{"compound": "orthorhombic Cu₁₄ZnAl", "space_group": "Amm2", "method": "r2SCAN", "states at the Fermi level [per eV per atom]": 0.31}
{"compound": "tetragonal ZrTi₄Co₅", "space_group": "P4/mmm", "method": "r2SCAN", "states at the Fermi level [per eV per atom]": 0.55}
{"compound": "Sr2Zn2Ga3", "space_group": "C2/m", "method": "r2SCAN", "states at the Fermi level [per eV per atom]": 0.48}
{"compound": "Ba5AcS6", "space_group": "C2/m", "method": "r2SCAN+rVV10", "states at the Fermi level [per eV per atom]": 0.22}